DFT results

Calculations on CsRbTe (F-43m) with DFT-LDA yield a minimum optical phonon frequency ω_min at the Γ point (imaginary modes negative) of 70.27 cm⁻¹.
Calculations on PdIn (Pm-3m) (+1.6% uniaxial strain along [110]) with SevenNet-l3i5 (machine-learned potential) yield a minimum optical phonon frequency ω_min at the Γ point (imaginary modes negative) of 121.4 cm⁻¹.
With PET-OMAD-S (machine-learned potential), we obtain for Ag2ScGaSSe3 (No. 1) a minimum optical phonon frequency ω_min at the Γ point (imaginary modes negative) of 22.94 cm⁻¹.
Calculations on Zr3W2 (No. 139) with GGA-PBEsol yield a minimum optical phonon frequency ω_min at the Γ point (imaginary modes negative) of 62.55 cm⁻¹.
Calculations on Ge4RuP4 (No. 1) (+3% biaxial strain in the (001) plane) with r²SCAN yield a minimum optical phonon frequency ω_min at the Γ point (imaginary modes negative) of 135.6 cm⁻¹.
Calculations on HfZrCTe (No. 186) with GGA-PBEsol yield a minimum optical phonon frequency ω_min at the Γ point (imaginary modes negative) of 75.40 cm⁻¹, a phonon contribution to the basal-plane electrical resistivity at 300 K of 12.91 micro-ohm cm, a phonon resistivity ρ_ph parallel to c at T = 300 K of 17.63 micro-ohm cm, an electron-phonon coupling constant λ of 0.159 and a mean free path l_e of conduction electrons at 300 K of 19.53 nm.
With Stillinger-Weber (force field), we obtain for CdZn4Se3Te2 (No. 8) a minimum optical phonon frequency ω_min at the Γ point (imaginary modes negative) of 65.31 cm⁻¹.
Calculations on TlHGeF6 (P1) with SevenNet-0 (machine-learned potential) yield a minimum optical phonon frequency ω_min at the Γ point (imaginary modes negative) of 41.37 cm⁻¹.
With HSE06+D3(BJ), we obtain for H2Mg2O3 (No. 164) a minimum optical phonon frequency ω_min at the Γ point (imaginary modes negative) of 155.4 cm⁻¹.
Calculations on F (C2/m) (at 3 GPa) with HSE06+D3 yield a minimum optical phonon frequency ω_min at the Γ point (imaginary modes negative) of 85.33 cm⁻¹.
With MACE-MPA-0 (machine-learned potential), we obtain for LiIBr2 (P63/mmc) a minimum optical phonon frequency ω_min at the Γ point (imaginary modes negative) of 16.21 cm⁻¹.
Calculations on TiRhAl2 (No. 139) (at 4.5 GPa) with HSE yield a minimum optical phonon frequency ω_min at the Γ point (imaginary modes negative) of -304.4 cm⁻¹.